First-principles data

Formula & Symmetry & Method & Result \\
\hline
CsBiCuCl$_{5}$ & C2/c & r²SCAN+rVV10 & energy above hull 61 meV/atom; cohesive energy 3.11 eV/atom; density 3.92 g/cm³; formation energy with spin-orbit coupling -1.307 eV/atom \\
Y$_{6}$Ge$_{3}$S$_{14}$ & P3 & r²SCAN & energy above hull 27 meV/atom; cohesive energy 5.05 eV/atom; density 4.04 g/cm³ \\
FrScPuSe5 & Cmcm & r²SCAN+rVV10 & energy above hull 0.0 meV/atom; density 6.46 g/cm³; formation energy with spin-orbit coupling -1.581 eV/atom \\
LiV$_{2}$O$_{2}$(BO$_{3}$) & P2$_{1}$/c & r²SCAN+U & energy above hull 2 meV/atom; density 3.96 g/cm³ \\
InVCl2F & P4/mmm & r²SCAN+U & energy above hull 66 meV/atom; density 4.02 g/cm³ \\
LaAc2CuS5 & Cmc21 & r²SCAN & energy above hull 18 meV/atom; cohesive energy 5.44 eV/atom; density 6.11 g/cm³; formation energy with spin-orbit coupling -2.146 eV/atom \\
Fe4OF7 & Cm & r²SCAN+U & energy above hull 33 meV/atom; density 4.31 g/cm³ \\
Cs$_{3}$Tl$_{3}$PbBr$_{8}$ & R$\bar{3}$m & r²SCAN+rVV10 & energy above hull 57 meV/atom; cohesive energy 3.00 eV/atom; density 4.79 g/cm³; formation energy with spin-orbit coupling -1.317 eV/atom \\